Calculated properties

r2SCAN meta-GGA predicts that KCuSe<sub>2</sub> (P4/mbm, tetragonal) has a volume of the unit cell of 208.0 Å³ and a number of formula units Z of 2.

r2SCAN meta-GGA predicts that Sc<sub>2</sub>O (Fd-3m, cubic) has a unit cell volume (Z = 16) of 743.5 Å³ and a volume per atom of 15.49 Å³.

HSE06 hybrid DFT gives Cs<sub>3</sub>RbN<sub>6</sub>I<sub>2</sub> (P4, tetragonal) a cell volume (12 atoms) of 365.2 Å³.

r2SCAN meta-GGA predicts that LiCu2Al (P63/mmc) has a cell volume V of 109.9 Å³ and a number of formula units Z of 2.

rev-vdW-DF2 predicts that HfPtSe<sub>4</sub> (P2/m, monoclinic) has a unit cell volume of 142.2 Å³ and a number of formula units Z of 1.

r2SCAN meta-GGA predicts that LaMg2InGe (I4mm) has a volume of the conventional unit cell of 244.3 Å³ and a number of formula units Z of 2.

r2SCAN meta-GGA predicts that RbTl<sub>2</sub>GaF<sub>6</sub> (Fm-3m, cubic) has a cell volume (Z = 4) of 726.0 Å³.

LAK predicts that HfCuAg (I4mm) has a volume of the conventional unit cell (Z = 2) of 105.4 Å³.

r2SCAN meta-GGA predicts that Sr2Sb2O2Se3 (C2/c) has a cell volume V of 903.2 Å³, a number of formula units Z of 4 and a volume per atom of 25.09 Å³.

r2SCAN meta-GGA predicts that Sr<sub>6</sub>CN<sub>2</sub>S (P4/mmm, tetragonal) has a cell volume of 249.5 Å³, a number of atoms in the cell of 10 and a volume per atom of 24.95 Å³.

r2SCAN meta-GGA gives PdGeO<sub>3</sub> (Pmma, orthorhombic) a unit cell volume of 129.8 Å³ and a number of atoms in the cell of 10.

r²SCAN+rVV10 gives Zr4P3Te2 (P-3m1) a unit cell volume of 198.8 Å³, a number of atoms in the cell of 9 and a volume per atom of 22.09 Å³.